Q: What does r2SCAN give for Cu2MgSbS4 (space group I-42m, No. 121)?
A: The hyperbolic bandwidth is 0.09 eV and the average interband ε₂ between 800 and 2500 nm is 4.2.

Task: estimate the r2SCAN result for Y2Pd5Ga5 (space group Pmmm, No. 47).
Answer: hyperbolic bandwidth 0.00 eV and average interband ε₂ between 800 and 2500 nm 40